Calculated properties

Compound  Symmetry  Theory  Result
silver scandium sulfide AgScS2  No. 5  r2SCAN  high-frequency relative permittivity 8.10; frequency of the softest optical mode at the Brillouin-zone center 43 cm^-1; ω_max(Γ) with LO–TO splitting 374 cm^-1
sodium thallium selenide NaTl3Se4  No. 97  r2SCAN  high-frequency relative permittivity 9.95
LuAlF6  C2/m  r2SCAN  high-frequency relative permittivity 1.95; frequency of the softest optical mode at the Brillouin-zone center -21 cm^-1; ω_max(Γ) with LO–TO splitting 716 cm^-1
HgPb2O2I2  No. 12  r2SCAN  high-frequency relative permittivity 6.39
rubidium lithium zirconium telluride Rb2Li2ZrTe4  No. 72  r2SCAN  high-frequency relative permittivity 4.58; lowest optical phonon frequency 31 cm^-1; ω_max(Γ) with LO–TO splitting 331 cm^-1; maximum principal refractive index n_max 2.23; maximum principal value of the zirconium Born effective charge tensor 2.93 e
GaAlF6  C2/m  r2SCAN  high-frequency relative permittivity 1.92
ZrHfSe3S3  No. 6  r2SCAN  high-frequency relative permittivity 8.77
WTe2O7  No. 31  r2SCAN  high-frequency relative permittivity 4.24